Hf3PN6 [Cmc21] by r²SCAN -> energy above hull 74 meV/atom, cohesive energy 6.54 eV/atom, states at Fermi level 0.09 per eV per atom, unenhanced Sommerfeld coefficient 2.0 mJ/(mol K²), density 9.55 g/cm³, formation energy with spin-orbit coupling -1.414 eV/atom
rhombohedral titanium mononitride (TiN) [R3m] by r²SCAN -> energy above hull 105 meV/atom, cohesive energy 6.57 eV/atom, states at Fermi level 0.17 per eV per atom, unenhanced Sommerfeld coefficient 0.82 mJ/(mol K²), density 5.35 g/cm³ [observed: TiN (B1, Fm-3m): Sommerfeld coefficient = 3.3 mJ/(mol K²) (low-temperature specific heat); TiN (Fm-3m): density = 5.43 g/cm³ (theoretical (fully dense) value); TiN (rock-salt, Fm-3m): cohesive energy = 6.7 eV per atom]
tetragonal Pd<sub>3</sub>Hg [I4/mmm] by r²SCAN -> energy above hull 0.0 meV/atom, cohesive energy 3.36 eV/atom, states at Fermi level 0.56 per eV per atom, unenhanced Sommerfeld coefficient 5.28 mJ/(mol K²), density 13.39 g/cm³, formation energy with spin-orbit coupling -0.193 eV/atom
orthorhombic ScAg<sub>5</sub>Zn<sub>6</sub> [Immm] by r²SCAN -> energy above hull 68 meV/atom, cohesive energy 2.35 eV/atom, states at Fermi level 0.33 per eV per atom, unenhanced Sommerfeld coefficient 9.4 mJ/(mol K²), density 8.44 g/cm³
hexagonal chromium diboride (CrB2) [P6<sub>3</sub>/mmc] by r²SCAN -> energy above hull 11 meV/atom, cohesive energy 5.63 eV/atom, states at Fermi level 0.29 per eV per atom, unenhanced Sommerfeld coefficient 2.07 mJ/(mol K²), density 5.26 g/cm³ [observed: CrB2 (P6/mmm): Sommerfeld coefficient = 13.59 mJ/(mol K²), density = 5.2 g/cm³]
TaCr2B6 [P6/mmm] by r²SCAN -> energy above hull 22 meV/atom, cohesive energy 6.26 eV/atom, states at Fermi level 0.23 per eV per atom, unenhanced Sommerfeld coefficient 4.95 mJ/(mol K²), density 7.71 g/cm³, formation energy with spin-orbit coupling -0.469 eV/atom
tetragonal UCoGa<sub>5</sub> [P4/mmm] by r²SCAN -> energy above hull 0.0 meV/atom, cohesive energy 3.86 eV/atom, states at Fermi level 0.46 per eV per atom, unenhanced Sommerfeld coefficient 7.63 mJ/(mol K²), density 8.93 g/cm³, formation energy with spin-orbit coupling -0.379 eV/atom [observed: Sommerfeld coefficient = 10.01 mJ/(mol K²) (approximate value), density = 8.88 g/cm³ (HoGa5Co type, single crystal, X-ray density, X-ray diffraction)]
rhombohedral CaMgAu<sub>2</sub> [R-3m] by r²SCAN -> energy above hull 36 meV/atom, cohesive energy 3.36 eV/atom, states at Fermi level 0.43 per eV per atom, unenhanced Sommerfeld coefficient 4.08 mJ/(mol K²), density 8.62 g/cm³, formation energy with spin-orbit coupling -0.702 eV/atom
hexagonal Ti<sub>3</sub>Cu<sub>4</sub>Ge<sub>2</sub> [P-62m] by r²SCAN -> energy above hull 34 meV/atom, cohesive energy 4.53 eV/atom, states at Fermi level 0.47 per eV per atom, unenhanced Sommerfeld coefficient 10.08 mJ/(mol K²), density 7.16 g/cm³
ScNb2Fe9 [R-3m] by r²SCAN -> energy above hull 35 meV/atom, cohesive energy 4.94 eV/atom, states at Fermi level 0.56 per eV per atom, unenhanced Sommerfeld coefficient 15.8 mJ/(mol K²), density 7.46 g/cm³
hexagonal Ag<sub>5</sub>Cu<sub>3</sub>F<sub>12</sub> [P-62m] by r2SCAN+U -> energy above hull 13 meV/atom, states at Fermi level 0.28 per eV per atom, unenhanced Sommerfeld coefficient 13.4 mJ/(mol K²), density 6.15 g/cm³
CaSb3 [C2/m] by r2SCAN+rVV10 -> energy above hull 31 meV/atom, cohesive energy 3.17 eV/atom, states at Fermi level 0.18 per eV per atom, unenhanced Sommerfeld coefficient 1.72 mJ/(mol K²), density 5.64 g/cm³, formation energy with spin-orbit coupling -0.518 eV/atom
orthorhombic dicobalt silicide (Co2Si) [Pnma] by r²SCAN -> energy above hull 4 meV/atom, cohesive energy 5.02 eV/atom, states at Fermi level 0.47 per eV per atom, unenhanced Sommerfeld coefficient 3.33 mJ/(mol K²), density 7.74 g/cm³ [observed: density = 7.42 g/cm³ (α (orthorhombic))]
tetragonal Sc<sub>4</sub>SnSe<sub>3</sub> [I4/mmm] by r²SCAN -> energy above hull 50 meV/atom, cohesive energy 4.90 eV/atom, states at Fermi level 0.44 per eV per atom, unenhanced Sommerfeld coefficient 8.24 mJ/(mol K²), density 5.11 g/cm³, formation energy with spin-orbit coupling -1.529 eV/atom
orthorhombic Ba<sub>2</sub>InBi<sub>2</sub> [Cmc2<sub>1</sub>] by r2SCAN+rVV10 -> energy above hull 70 meV/atom, cohesive energy 3.31 eV/atom, states at Fermi level 0.37 per eV per atom, unenhanced Sommerfeld coefficient 4.40 mJ/(mol K²), density 6.44 g/cm³, formation energy with spin-orbit coupling -0.869 eV/atom
tetragonal Pt<sub>6</sub>CuIn [P4/mmm] by r²SCAN -> energy above hull 27 meV/atom, cohesive energy 5.31 eV/atom, states at Fermi level 0.98 per eV per atom, unenhanced Sommerfeld coefficient 18.56 mJ/(mol K²), density 18.28 g/cm³, formation energy with spin-orbit coupling -0.236 eV/atom
hexagonal GeNb<sub>3</sub>O<sub>6</sub> [P6<sub>3</sub>/mcm] by r²SCAN -> energy above hull 294 meV/atom, cohesive energy 6.24 eV/atom, states at Fermi level 0.26 per eV per atom, unenhanced Sommerfeld coefficient 6.1 mJ/(mol K²), density 5.60 g/cm³
orthorhombic MgFe<sub>6</sub>Ga<sub>6</sub> [Immm] by r²SCAN -> energy above hull 0.0 meV/atom, cohesive energy 3.74 eV/atom, states at Fermi level 0.39 per eV per atom, unenhanced Sommerfeld coefficient 11.8 mJ/(mol K²), density 7.10 g/cm³
trigonal AcCoOsO<sub>6</sub> [P312] by r2SCAN+U -> energy above hull 52 meV/atom, states at Fermi level 0.05 per eV per atom, unenhanced Sommerfeld coefficient 1.17 mJ/(mol K²), density 7.94 g/cm³, formation energy with spin-orbit coupling -1.976 eV/atom
tetragonal PaCm<sub>4</sub>O<sub>10</sub> [I4/mmm] by r²SCAN -> energy above hull 12 meV/atom, cohesive energy 6.70 eV/atom, states at Fermi level 0.39 per eV per atom, unenhanced Sommerfeld coefficient 1.12 ×10⁻⁴ k_B/K per atom, density 11.44 g/cm³, net moment 25 μB per formula unit
tetragonal BaAg<sub>2</sub>Al<sub>2</sub> [I4/mmm] by r²SCAN -> energy above hull 88 meV/atom, cohesive energy 3.21 eV/atom, states at Fermi level 0.53 per eV per atom, unenhanced Sommerfeld coefficient 6.25 mJ/(mol K²), density 5.65 g/cm³
rhombohedral BaCuZn<sub>2</sub> [R-3m] by r²SCAN -> energy above hull 17 meV/atom, cohesive energy 2.40 eV/atom, states at Fermi level 0.63 per eV per atom, unenhanced Sommerfeld coefficient 5.92 mJ/(mol K²), density 5.88 g/cm³
monoclinic Zr<sub>8</sub>C<sub>3</sub>O<sub>2</sub> [C2/m] by r²SCAN -> energy above hull 76 meV/atom, cohesive energy 7.06 eV/atom, states at Fermi level 0.50 per eV per atom, unenhanced Sommerfeld coefficient 15.5 mJ/(mol K²), density 6.61 g/cm³
triclinic Cs<sub>2</sub>RbPa<sub>3</sub>S<sub>8</sub> [P1] by r2SCAN+rVV10 -> energy above hull 107 meV/atom, cohesive energy 5.14 eV/atom, states at Fermi level 0.32 per eV per atom, unenhanced Sommerfeld coefficient 10.6 mJ/(mol K²), density 4.49 g/cm³, formation energy with spin-orbit coupling -1.750 eV/atom